{"compound": "Sn3NiLa2", "space_group": "Cm, No. 8", "method": "DFT-r2SCAN", "elastic constant C46 [GPa]": -8.1}
{"compound": "W3Nb", "space_group": "Immm, No. 71", "method": "DFT-PBEsol", "lowest q = 0 optical phonon frequency ν_opt (minus sign if imaginary) [cm⁻¹]": 153.3}